Calculated properties

At the strained cells' levels (r2SCAN, without spin-orbit coupling) level, CdGeAsP (I2_12_12_1) shows a conduction-band deformation potential of 7.4 eV.